## tetragonal MgCd4O5 (I-4, #82)
r2SCAN meta-GGA results
electron mass (in the ab plane): 0.17 m_e
electron mass (along c): 0.17 m_e

## triclinic C9H10N4O3 (P-1, #2)
r2SCAN+rVV10 results
electron mass (at 4° from a): 2.0 m_e
electron mass (at 7° from the normal to the ac plane): 5.5 m_e

## tetragonal ZnGaAlSe4 (I-4, #82)
r2SCAN meta-GGA results
electron mass (in the ab plane): 0.19 m_e
electron mass (along c): 0.24 m_e

## InNb4Te8 (Imm2)
r2SCAN+rVV10 results
electron mass (along b): 0.53 m_e
electron mass (along a): 2.0 m_e
electron mass (along c): 3.3 m_e